Q: What does r²SCAN+rVV10 give for C13H10ClNO2 [P-1, #2]?
A: The electric field gradient (EFG) Vzz at nitrogen nuclei is -8.35 ×10²¹ V/m², the N quadrupolar asymmetry parameter ηQ is 0.41, the size of the N NMR quadrupolar coupling CQ is 4.13 MHz, the highest N NQR frequency is 3.52 MHz, the electric field gradient (EFG) Vzz at chlorine nuclei is 34.6 ×10²¹ V/m² and the Cl quadrupolar asymmetry parameter ηQ is 0.09.